Computed values

formula, symmetry, functional, remark, result
HfTi2V2N5, Immm, DFT-PBEsol, -, unit cell volume (20 atoms) 189.0 Å³; volume per atom 9.452 Å³
rock-salt sodium bromide, -, r²SCAN+rVV10, -, cell volume 204.0 Å³; number of atoms in the cell 8
CaTi2O4-type magnesium chromite, -, rVV10, -, cell volume V (28 atoms) 268.5 Å³
AgCuZnAl, P4mm, DFT-r2SCAN, -, volume of the conventional unit cell 56.71 Å³; number of formula units Z 1
InAlO3, C2/m, DFT (LDA), -, volume of the conventional unit cell (Z = 4) 212.5 Å³; volume per atom 10.62 Å³
KNO2 (potassium nitrite), Amm2, MACE-MPA-0 (machine-learned potential), doubtful: it relaxed to a cell whose proportions differ from the given one's by over 8%, cell volume V (Z = 2) 143.1 Å³
Rh8AlGa7, R3, PET-OMAD-S+D3(BJ) (machine-learned potential), -, volume of the conventional unit cell (hexagonal axes) 639.8 Å³; number of formula units Z 3
Zr2Ni2Sn, Cmmm, DFT-r2SCAN, -, unit cell volume 175.5 Å³; number of atoms in the cell 10
AgF (silver(I) fluoride), C2/c, DFT-r2SCAN, -, cell volume V (16 atoms) 228.5 Å³
Tl5Se3, R-3m, DFT-PBEsol, -, unit cell volume (hexagonal axes) 701.8 Å³; number of formula units Z 3
ScNbO4 (scandium niobate), P-4m2, TPSS, -, conventional cell volume (Z = 1) 64.79 Å³
half-Heusler HfIrSb, F-43m, rev-vdW-DF2, -, unit cell volume (12 atoms) 250.6 Å³
Sc2Zr2Se3S3, Pm, DFT-HSE06, -, cell volume V 229.9 Å³; number of formula units Z 1
Ta2O5 (tantala), Pmm2, PET-MAD-S 1.6 (machine-learned potential), -, volume of the unit cell 173.7 Å³; number of atoms in the cell 14
W3MoS3Se5, P3m1, rVV10, -, unit cell volume 243.4 Å³; number of formula units Z 1
In2GaAlO4, P-3m1, DFT-PBEsol, -, unit-cell volume 97.66 Å³; number of formula units Z 1; volume per atom 12.21 Å³
PdAlSb, F-43m, DFT (LDA), -, cell volume V (Z = 4) 231.3 Å³
TaVAl6, Amm2, DFT-PBEsol, -, unit cell volume 722.4 Å³; number of atoms in the cell 48
Cu4TiS4, P-43m, r²SCAN+rVV10, -, unit cell volume (9 atoms) 152.5 Å³
Li2TaNbO6, P4/mmm, DFT-PBE, -, conventional cell volume 123.9 Å³; number of formula units Z 1
Ga7P6Sb, R3m, DFT-r2SCAN, -, "unit cell volume (hexagonal axes, Z = 3) 897.6 Å³; volume per atom 21.37 Å³"
CaHf(AsO4)2, C2/m, DFT-r2SCAN, -, cell volume V (24 atoms) 336.7 Å³
YAgTe2, P-3m1, DFT-HSE06, -, cell volume V 115.6 Å³; number of formula units Z 1
Rb2MgSiTe2Se2, P-421m, r²SCAN+rVV10, -, volume of the unit cell (Z = 2) 500.2 Å³